First-principles data

compound, space group, theory, result
monoclinic Ni₂CrSe₆, C2/m, r²SCAN+rVV10, electric field gradient V_zz at Ni 0.85 ×10²¹ V/m²; EFG asymmetry parameter η at the Ni site 0.32; absolute value of eQV_zz/h at the nickel nucleus 3.34 MHz; frequency of the uppermost Ni NQR line 1.70 MHz; electric field gradient V_zz at Cr 0.76 ×10²¹ V/m²; EFG asymmetry parameter η at the Cr site 0.59
monoclinic TlBaPSe₄, P2₁/m, r²SCAN+rVV10, electric field gradient V_zz at Tl -3.46 ×10²¹ V/m²; EFG asymmetry parameter η at the Tl site 0.82; electric field gradient V_zz at Ba -6.04 ×10²¹ V/m²; EFG asymmetry parameter η at the Ba site 0.05; absolute value of eQV_zz/h at the barium nucleus 34.5 MHz; frequency of the uppermost Ba NQR line 17.2 MHz
monoclinic CsBeI₃, C2/m, r²SCAN+rVV10, electric field gradient V_zz at Cs 2.15 ×10²¹ V/m²; EFG asymmetry parameter η at the Cs site 0.23; absolute value of eQV_zz/h at the cesium nucleus 0.178 MHz; frequency of the uppermost Cs NQR line 0.038 MHz; electric field gradient V_zz at Be -0.166 ×10²¹ V/m²; EFG asymmetry parameter η at the Be site 0.74
orthorhombic La₁₂MgGe₅, Immm, r2SCAN meta-GGA, electric field gradient V_zz at Mg -0.08 ×10²¹ V/m²; EFG asymmetry parameter η at the Mg site 0.53; absolute value of eQV_zz/h at the magnesium nucleus 0.393 MHz; frequency of the uppermost Mg NQR line 0.112 MHz
tetragonal SrMnIrP₂, I-4m2, r2SCAN meta-GGA, electric field gradient V_zz at Sr -2.59 ×10²¹ V/m²; EFG asymmetry parameter η at the Sr site 0.00; absolute value of eQV_zz/h at the strontium nucleus 19.1 MHz; frequency of the uppermost Sr NQR line 3.18 MHz; EFG asymmetry parameter η at the Mn site 0.03
Ni6Cu5Sn, Cmmm, r2SCAN meta-GGA, electric field gradient V_zz at Sn -6.12 ×10²¹ V/m²; EFG asymmetry parameter η at the Sn site 0.10
cubic KNpS₃, Pm-3m, r²SCAN+rVV10, electric field gradient V_zz at K -0.01 ×10²¹ V/m²; electric field gradient V_zz at S 0.48 ×10²¹ V/m²; EFG asymmetry parameter η at the S site 0.82; absolute value of eQV_zz/h at the sulfur nucleus 0.810 MHz; frequency of the uppermost S NQR line 0.449 MHz
CsCdNpSe3, Cmcm, r²SCAN+rVV10, electric field gradient V_zz at Cs 3.80 ×10²¹ V/m²; EFG asymmetry parameter η at the Cs site 0.24; absolute value of eQV_zz/h at the cesium nucleus 0.316 MHz; frequency of the uppermost Cs NQR line 0.067 MHz; electric field gradient V_zz at Cd -7.52 ×10²¹ V/m²; EFG asymmetry parameter η at the Cd site 0.05
TbNb6Sn6, P6/mmm, r2SCAN meta-GGA, electric field gradient V_zz at Nb -11.0 ×10²¹ V/m²; EFG asymmetry parameter η at the Nb site 0.93; absolute value of eQV_zz/h at the niobium nucleus 85.3 MHz; frequency of the uppermost Nb NQR line 13.2 MHz
cubic SrPtGe, P2₁3, r2SCAN meta-GGA, electric field gradient V_zz at Sr 0.25 ×10²¹ V/m²; EFG asymmetry parameter η at the Sr site 0.00; absolute value of eQV_zz/h at the strontium nucleus 1.86 MHz; frequency of the uppermost Sr NQR line 0.310 MHz; electric field gradient V_zz at Ge 9.44 ×10²¹ V/m²; EFG asymmetry parameter η at the Ge site 0.00
tetragonal VZnAl₂, I-4m2, r2SCAN meta-GGA, electric field gradient V_zz at V -3.28 ×10²¹ V/m²; EFG asymmetry parameter η at the V site 0.00; absolute value of eQV_zz/h at the vanadium nucleus 4.13 MHz; frequency of the uppermost V NQR line 0.884 MHz; electric field gradient V_zz at Zn -2.45 ×10²¹ V/m²; EFG asymmetry parameter η at the Zn site 0.00
monoclinic CrPSe₃S, C2/m, r²SCAN+rVV10, electric field gradient V_zz at Cr -2.78 ×10²¹ V/m²; EFG asymmetry parameter η at the Cr site 0.20; absolute value of eQV_zz/h at the chromium nucleus 10.1 MHz; frequency of the uppermost Cr NQR line 5.07 MHz; electric field gradient V_zz at P 2.25 ×10²¹ V/m²; EFG asymmetry parameter η at the P site 0.87
monoclinic BaYAgTe₃, C2/m, r²SCAN+rVV10, electric field gradient V_zz at Ag -2.60 ×10²¹ V/m²; EFG asymmetry parameter η at the Ag site 0.94; electric field gradient V_zz at Ba 4.10 ×10²¹ V/m²; EFG asymmetry parameter η at the Ba site 0.66; absolute value of eQV_zz/h at the barium nucleus 23.4 MHz; frequency of the uppermost Ba NQR line 12.5 MHz
hexagonal Sr₂Au₆Si₃, P-62m, r2SCAN meta-GGA, electric field gradient V_zz at Sr 1.52 ×10²¹ V/m²; EFG asymmetry parameter η at the Sr site 0.00; absolute value of eQV_zz/h at the strontium nucleus 11.2 MHz; frequency of the uppermost Sr NQR line 1.87 MHz
orthorhombic Ba₃Sc(CO₃)F₇, Cmcm, r2SCAN meta-GGA, electric field gradient V_zz at Sc 1.75 ×10²¹ V/m²; EFG asymmetry parameter η at the Sc site 0.32; absolute value of eQV_zz/h at the scandium nucleus 9.32 MHz; frequency of the uppermost Sc NQR line 1.98 MHz; electric field gradient V_zz at C 3.05 ×10²¹ V/m²; EFG asymmetry parameter η at the C site 0.15
Mo2FeB2, Immm, r2SCAN meta-GGA, electric field gradient V_zz at B -0.27 ×10²¹ V/m²; EFG asymmetry parameter η at the B site 0.63; absolute value of eQV_zz/h at the boron nucleus 0.265 MHz; frequency of the uppermost B NQR line 0.141 MHz
monoclinic La₃Rh₄Si₂, C2/m, r2SCAN meta-GGA, electric field gradient V_zz at Si 2.65 ×10²¹ V/m²; EFG asymmetry parameter η at the Si site 0.24
monoclinic Hg₂P₃Cl, C2/c, r2SCAN meta-GGA, electric field gradient V_zz at Cl -3.20 ×10²¹ V/m²; EFG asymmetry parameter η at the Cl site 0.25; absolute value of eQV_zz/h at the chlorine nucleus 6.33 MHz; frequency of the uppermost Cl NQR line 3.20 MHz
CrB-type ScSi, Cmcm, r2SCAN meta-GGA, electric field gradient V_zz at Sc 0.62 ×10²¹ V/m²; EFG asymmetry parameter η at the Sc site 0.50; absolute value of eQV_zz/h at the scandium nucleus 3.28 MHz; frequency of the uppermost Sc NQR line 0.685 MHz; electric field gradient V_zz at Si -2.20 ×10²¹ V/m²; EFG asymmetry parameter η at the Si site 0.60
CaNi5Al7, Imm2, r2SCAN meta-GGA, electric field gradient V_zz at Ca -0.53 ×10²¹ V/m²; EFG asymmetry parameter η at the Ca site 0.94; absolute value of eQV_zz/h at the calcium nucleus 0.521 MHz; frequency of the uppermost Ca NQR line 0.101 MHz
triclinic CsYSn₂Cl₈, P-1, r²SCAN+rVV10, electric field gradient V_zz at Sn -16.9 ×10²¹ V/m²; EFG asymmetry parameter η at the Sn site 0.30
tetragonal RhPdPtSb, P4/nmm, r2SCAN meta-GGA, electric field gradient V_zz at Sb -0.72 ×10²¹ V/m²; EFG asymmetry parameter η at the Sb site 0.00; absolute value of eQV_zz/h at the antimony nucleus 9.48 MHz; frequency of the uppermost Sb NQR line 2.84 MHz
trigonal Mg₆RhPd₂, P-3m1, r2SCAN meta-GGA, electric field gradient V_zz at Rh 0.94 ×10²¹ V/m²; EFG asymmetry parameter η at the Rh site 0.00; electric field gradient V_zz at Pd -1.49 ×10²¹ V/m²; EFG asymmetry parameter η at the Pd site 0.00; absolute value of eQV_zz/h at the palladium nucleus 23.9 MHz; frequency of the uppermost Pd NQR line 7.16 MHz
orthorhombic IST, Immm, r²SCAN+rVV10, electric field gradient V_zz at Sb -3.04 ×10²¹ V/m²; EFG asymmetry parameter η at the Sb site 0.86; absolute value of eQV_zz/h at the antimony nucleus 39.9 MHz; frequency of the uppermost Sb NQR line 10.8 MHz